BEEF-vdW run on orthorhombic PdNi₂Sc₉ (No. 71) finished: volume of the unit cell (24 atoms) = 491.9 Å³
r2SCAN+rVV10 run on trigonal TiScSbO₆ (No. 150) finished: volume of the unit cell (27 atoms) = 294.3 Å³
GGA-PBEsol run on BaCa3Mg4P4H4 (I4mm) finished: volume of the unit cell (32 atoms) = 575.9 Å³, volume per atom = 18.00 Å³
HSE06 run on orthorhombic LaF₃ (No. 59) finished: volume of the unit cell (8 atoms) = 109.3 Å³, volume per atom = 13.66 Å³
r2SCAN+rVV10 run on cubic Pb₃RaCl₈ (No. 221) finished: volume of the unit cell (12 atoms) = 356.3 Å³, volume per atom = 29.69 Å³
GGA-PBEsol run on antifluorite Mg₂Ge finished: volume of the unit cell = 257.2 Å³, number of formula units Z = 4
r²SCAN run on rhombohedral NbHfCN (No. 160) finished: volume of the unit cell (hexagonal axes, Z = 3) = 137.7 Å³
r²SCAN run on CuPdSbS3 (P212121) finished: volume of the unit cell (Z = 4) = 481.7 Å³, volume per atom = 20.07 Å³
PW91 run on GeSiO4 (Cmmm) finished: volume of the unit cell (12 atoms) = 106.7 Å³
MACE-MPA-0 (machine-learned potential) run on orthorhombic Al₇Cu₄Co (No. 35) finished: volume of the unit cell (Z = 2) = 340.8 Å³
SCAN+rVV10 run on tetragonal Pt₂HfY (No. 123) finished: volume of the unit cell (4 atoms) = 76.66 Å³
PBE+D3(BJ) run on rhombohedral AlLaO₃ (No. 167) finished: volume of the unit cell (hexagonal axes) = 328.8 Å³, number of atoms in the cell = 30
r2SCAN+U run on triclinic Ca₅MgFe₄C₁₄O₄₀ (No. 2) finished: volume of the unit cell = 752.0 Å³, number of atoms in the cell = 64
r²SCAN run on orthorhombic Au₄Ag₃InCo₂ (No. 38) (remark: not the ground state) finished: volume of the unit cell (Z = 2) = 333.1 Å³, volume per atom = 16.66 Å³
r²SCAN run on monoclinic ZnCdMg₂Se₃S (No. 8) finished: volume of the unit cell = 400.4 Å³, number of formula units Z = 2
PET-MAD-S 1.6 (machine-learned potential) run on rhombohedral HgMgF₂ (No. 166) finished: volume of the unit cell (hexagonal axes) = 209.5 Å³, number of formula units Z = 3, volume per atom = 17.46 Å³
r²SCAN run on trigonal BiSnIn₂Au (No. 156) finished: volume of the unit cell = 136.7 Å³, number of atoms in the cell = 5
MACE-MPA-0 (machine-learned potential) run on cubic Al₄YLa₃O₁₂ (No. 229) finished: volume of the unit cell = 436.1 Å³, number of atoms in the cell = 40
GFN1-xTB (tight binding) run on hexagonal-diamond Ge finished: volume of the unit cell = 97.38 Å³, number of atoms in the cell = 4, volume per atom = 24.34 Å³
r²SCAN run on cubic PtZr₂ (No. 227) finished: volume of the unit cell = 1998 Å³, number of formula units Z = 32, volume per atom = 20.81 Å³
r²SCAN run on trigonal Zn₂Pd₂LaBa (No. 164) finished: volume of the unit cell (Z = 1) = 147.7 Å³
r²SCAN run on LiRhGa2 (Fm-3m) finished: volume of the unit cell = 216.8 Å³, number of atoms in the cell = 16
LDA run on Cu3In2Sb (P4/mmm) finished: volume of the unit cell (6 atoms) = 100.3 Å³
r²SCAN run on tetragonal Al₂CuRe (No. 119) finished: volume of the unit cell (Z = 2) = 108.0 Å³, volume per atom = 13.50 Å³
GGA-PBEsol run on monoclinic In₆P₃Sb₂As (No. 12) finished: volume of the unit cell = 552.5 Å³, number of atoms in the cell = 24, volume per atom = 23.02 Å³
r2SCAN+rVV10 run on hexagonal AlGa₂N₂Sb (No. 186) finished: volume of the unit cell (Z = 2) = 195.3 Å³
GGA-PBEsol run on orthorhombic GaInP₂ (No. 39) finished: volume of the unit cell = 722.5 Å³, number of formula units Z = 8, volume per atom = 22.58 Å³
GGA-PBEsol run on cubic Rh₆Mg₂C (No. 225) finished: volume of the unit cell = 478.9 Å³, number of formula units Z = 4
r²SCAN run on rhombohedral ZnBaLi₈ (No. 166) finished: volume of the unit cell (hexagonal axes, Z = 3) = 729.9 Å³, volume per atom = 24.33 Å³
MACE-MPA-0 (machine-learned potential) run on monoclinic Ni₂IrCoTi₄Si₄ (No. 6) finished: volume of the unit cell = 163.2 Å³, number of atoms in the cell = 12, volume per atom = 13.60 Å³
r²SCAN run on PaGeTe (I4/mmm) finished: volume of the unit cell = 302.9 Å³, number of formula units Z = 4, volume per atom = 25.24 Å³
r2SCAN+U run on orthorhombic Co₂Rb₂O₅ (No. 64) finished: volume of the unit cell (36 atoms) = 715.7 Å³, volume per atom = 19.88 Å³